First-principles data

Q: What does N12 give for Al₅N₂PAs₂ (R3m)?
A: The unit cell volume (hexagonal axes) is 489.3 Å³ and the number of formula units Z is 3.

Task: estimate the PBEsol result for Ba₂ZnSn (Fm-3m).
Answer: unit cell volume 556.2 Å³, number of formula units Z 4 and volume per atom 34.76 Å³

Q: What does r2SCAN give for Ti₁₂Al₃Si (Pmmm)?
A: The unit cell volume is 264.2 Å³ and the number of atoms in the cell is 16.

Task: estimate the PBEsol result for A15 niobium stannide.
Answer: unit cell volume 144.9 Å³ and number of formula units Z 2

Q: What does r2SCAN-L give for L12 FePd3 (Pm-3m)?
A: The unit cell volume is 58.56 Å³ and the number of formula units Z is 1.

Q: What does HSE06 give for BaAuO2 (P63/mmc)?
A: The unit cell volume (Z = 2) is 186.2 Å³.

Task: estimate the PET-MAD-S 1.6 (machine-learned potential) result for TiZr₂NbN₄ (P-6m2).
Answer: unit cell volume 88.50 Å³ and number of atoms in the cell 8

Task: estimate the vdW-DF3-opt2 result for CaCdSi (P6₃/mmc).
Answer: unit cell volume (6 atoms) 137.0 Å³ and volume per atom 22.84 Å³

Task: estimate the PBEsol result for Zr₂ZnIn (I4/mmm).
Answer: unit cell volume (8 atoms) 156.5 Å³ and volume per atom 19.56 Å³

Task: estimate the r2SCAN+rVV10 result for Y₅Sb₃S (P6₃/mcm).
Answer: unit cell volume (18 atoms) 452.2 Å³ and volume per atom 25.12 Å³

Q: What does r2SCAN give for NaAlSeS (Cc)?
A: The unit cell volume (16 atoms) is 388.2 Å³.

Task: estimate the HSE06 result for Ru₈SiGe₇ (R3).
Answer: unit cell volume (hexagonal axes) 667.5 Å³ and number of formula units Z 3

Q: What does PBEsol give for Li₂GaNb₃O₁₀ (I-4m2)?
A: The unit cell volume is 392.6 Å³, the number of atoms in the cell is 32 and the volume per atom is 12.27 Å³.

Task: estimate the r2SCAN result for VGe (P2₁3).
Answer: unit cell volume 113.5 Å³, number of atoms in the cell 8 and volume per atom 14.19 Å³

Task: estimate the r2SCAN result for BaSn₃Te₄ (Cmmm).
Answer: unit cell volume (Z = 2) 567.4 Å³

Q: What does r2SCAN give for Zn₃Sc₂N₄ (R-3m)?
A: The unit cell volume (hexagonal axes) is 614.5 Å³ and the number of atoms in the cell is 54.

Q: What does PBE give for yttrium nickel borocarbide (I4/mmm)?
A: The unit cell volume is 130.7 Å³ and the number of atoms in the cell is 12.

Q: What does PBEsol give for FeCoPtNi (Pmmm)?
A: The unit cell volume (4 atoms) is 47.66 Å³.

Task: estimate the r2SCANh result for rock-salt lead sulphide.
Answer: unit cell volume 212.6 Å³ and number of atoms in the cell 8

Q: What does r2SCAN+rVV10 give for W₂MoS₆ (P3m1)?
A: The unit cell volume (Z = 1) is 167.9 Å³.

Q: What does r2SCAN give for Ti₄C (Cmmm)?
A: The unit cell volume (Z = 2) is 150.5 Å³.

Q: What does SevenNet-0+D3(BJ) (machine-learned potential) give for lithium bismuthate (R-3c)?
A: The unit cell volume (hexagonal axes, Z = 6) is 370.0 Å³.

Task: estimate the r2SCAN+rVV10 result for Ta₈W₃Re₅Se₂ (P4mm).
Answer: unit cell volume 305.5 Å³ and number of formula units Z 1

Task: estimate the r2SCAN result for EuCuGa₃ (I4mm) (remark: not the ground state).
Answer: unit cell volume 187.4 Å³, number of atoms in the cell 10 and volume per atom 18.74 Å³